Computed values

r²SCAN predicts that Fe2 Mn1 S6 Sn1 (space group No. 164) has a cell volume V (10 atoms) of 214.2 Å³.
HSE gives Pd3 Ti2 (space group No. 63) a cell volume V of 306.9 Å³ and a number of formula units Z of 4.
DFT-LDA predicts that RbLiTa2O6 (space group Pmm2) has a cell volume V of 125.0 Å³ and a number of atoms in the cell of 10.
EAM (force field) gives D03 WTa3 (space group Fm-3m) a cell volume V (16 atoms) of 277.4 Å³.
r²SCAN predicts that Ba1 I6 Mg1 Na2 (space group No. 146) has a cell volume V (hexagonal axes) of 1216 Å³ and a number of atoms in the cell of 30.
r²SCAN predicts that Al7 N16 Rh1 Ti8 (space group No. 2) has a cell volume V of 289.3 Å³, a number of formula units Z of 1 and a volume per atom of 9.040 Å³.
r²SCAN predicts that Hg1 Pd1 Rh1 Sr1 (space group No. 160) has a cell volume V (hexagonal axes) of 743.8 Å³ and a number of atoms in the cell of 36.
r²SCAN predicts that Ac1 Ge1 Ru1 (space group No. 129) has a cell volume V of 144.3 Å³ and a number of formula units Z of 2.
GGA-PBEsol gives Ba1 In1 La1 Zn3 (space group No. 156) a cell volume V (6 atoms) of 155.4 Å³.
OFR2 predicts that marcasite-type ruthenium diantimonide has a cell volume V of 126.9 Å³, a number of formula units Z of 2 and a volume per atom of 21.15 Å³.
PET-OMat-S (machine-learned potential) gives Pd1 Pt1 Si2 (space group No. 31) a cell volume V of 121.7 Å³, a number of atoms in the cell of 8 and a volume per atom of 15.21 Å³.
GGA-PBE predicts that Bi8 S1 Se3 (space group No. 156) has a cell volume V (12 atoms) of 377.1 Å³.